According to GGA-PBEsol, Mn2AlB2 MAB phase [Cmmm] has a unit-cell volume of 88.28 Å³ and a number of formula units Z of 2.